crystal  symmetry  method  result
monoclinic GeIrO₄  #10  r2SCAN  unit cell volume (12 atoms) 140.9 Å³
cubic Na₆VI₈  #225  r2SCAN+U+rVV10  unit cell volume 2029 Å³; number of formula units Z 4
cubic PdGa₂F₆  #225  r2SCAN  unit cell volume (36 atoms) 551.7 Å³; volume per atom 15.32 Å³
B20 nickel monosilicide  #198  WC  unit cell volume (Z = 4) 89.92 Å³
trigonal PtTl₂F₆  #164  PBEsol  unit cell volume (9 atoms) 144.6 Å³
Li3MnSnP3  Pmmn  r2SCAN  unit cell volume (16 atoms) 299.0 Å³
fluorite-type LuH2  Fm-3m  HISS  unit cell volume (12 atoms) 126.0 Å³
Sn3Ge3P8  P-6  r2SCAN  unit cell volume 370.0 Å³; number of atoms in the cell 14
wurtzite indium monoantimonide  -  PBE  unit cell volume 145.5 Å³; number of formula units Z 2
Pb3HfTi2Se9  Cmmm  r2SCAN  unit cell volume (30 atoms) 805.9 Å³
CuFeS2  I-42d  PBEsol  unit cell volume (Z = 4) 269.8 Å³; volume per atom 16.86 Å³
rhombohedral PrAu₃Al₇  #167  r2SCAN  unit cell volume (hexagonal axes, Z = 6) 1208 Å³
triclinic Ni₂Mn₃Ti(PO₄)₆  #1  r2SCAN+U  unit cell volume 423.7 Å³; number of formula units Z 1
tetradymite-type Sb₂Te₂Se  -  r2SCAN+D4  unit cell volume (hexagonal axes) 469.5 Å³; number of atoms in the cell 15
tetragonal barium squarate (BaC₄O₄)  #141  r2SCAN  unit cell volume 615.1 Å³; number of atoms in the cell 36
orthorhombic PbCd₂SeTe₂  #44  SevenNet-0 (machine-learned potential)  unit cell volume (Z = 2) 450.5 Å³
monoclinic Mg₂Ag₈Sn  #12  r2SCAN  unit cell volume (Z = 2) 396.4 Å³
SrAlZn2Ga  Imm2  PET-OMAD-S (machine-learned potential)  unit cell volume 197.2 Å³; number of formula units Z 2
SrTi2SnO6  R32  SevenNet-l3i5 (machine-learned potential)  unit cell volume (hexagonal axes) 367.0 Å³; number of formula units Z 3; volume per atom 12.23 Å³
monoclinic Ni₂GeTe₅  #11  r2SCAN+rVV10  unit cell volume 376.8 Å³; number of formula units Z 2
Cs2HgS2  Pbam  MACE-MPA-0 (machine-learned potential)  unit cell volume (10 atoms) 389.9 Å³; volume per atom 38.98 Å³
purple plague (gold dialuminide)  -  r2SCAN  unit cell volume 217.1 Å³; number of formula units Z 4
orthorhombic Hf₂Pd₄Pt₉  #65  r2SCAN  unit cell volume (60 atoms) 939.6 Å³
AuIn2  Fm-3m  PBE+SOC  unit cell volume (Z = 4) 297.1 Å³; volume per atom 24.76 Å³
tetragonal AgAlPbTe₄  #82  r2SCAN  unit cell volume (14 atoms) 488.0 Å³; volume per atom 34.86 Å³
tetragonal V₅OsSi₂  #115  r2SCAN  unit cell volume 101.9 Å³; number of atoms in the cell 8
HfTi2GeO8  Immm  MACE-MPA-0 (machine-learned potential)  unit cell volume (24 atoms) 262.9 Å³; volume per atom 10.95 Å³
cubic LiScC  #216  LDA  unit cell volume (Z = 4) 142.1 Å³
monoclinic Ca₃Al₂As₄  #15  r2SCAN+rVV10  unit cell volume (36 atoms) 860.8 Å³
tetragonal Li₄OI₂  #139  PET-OMAD-S (machine-learned potential)  unit cell volume 249.3 Å³; number of atoms in the cell 14
orthorhombic YSc₂Si₄  #71  PBEsol  unit cell volume 251.1 Å³; number of atoms in the cell 14
tetragonal Sn₂SrCaTi₄O₁₂  #139  MACE-MPA-0 (machine-learned potential)  unit cell volume 491.7 Å³; number of formula units Z 2